{"compound": "barium mercury sulfide Ba₂HgS₅", "space_group": "Pnma", "method": "PBEsol", "volume of the unit cell [Å³]": 855.4, "number of atoms in the cell": 32, "volume per atom [Å³]": 26.73}
{"compound": "TaZrCGe", "space_group": "P6̄m2", "method": "TM", "volume of the unit cell [Å³]": 120.1, "number of formula units Z": 2}
{"compound": "yttrium scandium indium nitride YSc₂InN₄", "space_group": "I4̄m2", "method": "PBEsol", "volume of the unit cell (16 atoms) [Å³]": 197.6}
{"compound": "Hf4Ti2Ga3C3", "space_group": "C2/c", "method": "r²SCAN", "volume of the unit cell [Å³]": 733.0, "number of formula units Z": 4, "volume per atom [Å³]": 15.27}
{"compound": "lead tin selenide Pb₂SnSe₃", "space_group": "P3̄m1", "method": "MACE-MPA-0 (machine-learned potential)", "volume of the unit cell [Å³]": 176.1, "number of atoms in the cell": 6, "volume per atom [Å³]": 29.35}
{"compound": "magnesium zinc sulfide MgZnS₂", "space_group": "P4̄m2", "method": "r²SCAN", "volume of the unit cell [Å³]": 84.36, "number of atoms in the cell": 4}
{"compound": "AgAl2S3Br", "space_group": "Cm", "method": "r²SCAN", "volume of the unit cell (Z = 2) [Å³]": 332.3}
{"compound": "intermetallic LiZrPtTl", "space_group": "F4̄3m", "method": "PET-OMat-S (machine-learned potential)", "volume of the unit cell (16 atoms) [Å³]": 286.4, "volume per atom [Å³]": 17.90}
{"compound": "Zn₂SeTe", "space_group": "P3m1", "method": "LDA", "volume of the unit cell [Å³]": 196.5, "number of atoms in the cell": 8}
{"compound": "HgZn₄S₄Se", "space_group": "Imm2", "method": "r²SCAN", "volume of the unit cell [Å³]": 427.3, "number of formula units Z": 2}
{"compound": "Pd6In5", "space_group": "Immm", "method": "r²SCAN", "volume of the unit cell [Å³]": 402.2, "number of formula units Z": 2, "volume per atom [Å³]": 18.28}
{"compound": "radium strontium fluoride RaSrF₂", "space_group": "R3̄m", "method": "PET-MAD-S 1.6 (machine-learned potential)", "volume of the unit cell (hexagonal axes) [Å³]": 370.7, "number of formula units Z": 3}
{"compound": "intermetallic Pr₃Pt₂", "space_group": "R3̄", "method": "r²SCAN+rVV10", "volume of the unit cell (hexagonal axes) [Å³]": 1202, "number of formula units Z": 9, "volume per atom [Å³]": 26.71}
{"compound": "lanthanum bismuth selenide La₃BiSe₃", "space_group": "C2", "method": "r²SCAN+rVV10", "volume of the unit cell [Å³]": 797.2, "number of atoms in the cell": 28, "volume per atom [Å³]": 28.47}
{"compound": "BaTeF", "space_group": "P4/nmm", "method": "r²SCAN", "volume of the unit cell (Z = 2) [Å³]": 179.2}
{"compound": "intermetallic SrCa", "space_group": "Pmma", "method": "PBEsol", "volume of the unit cell [Å³]": 185.0, "number of formula units Z": 2}